Computed values

AgIn5Se8 (P-42m) / PBEsol, with HSE06's band energies / acoustic phonons' share of the holes' resistance, to the nearest 5%: 10 % / momentum relaxation time of holes: 3 fs / hole mobility along c, where the crystal is tetragonal, trigonal or hexagonal: 1 cm²/(V s) / hole mobility from full matrix elements, along the best axis: 6 cm²/(V s) / size of the Seebeck coefficient with 10¹⁸ holes per cm³, by that model: 670 μV/K / holes' density-of-states mass on HSE06's bands: 5.41 mₑ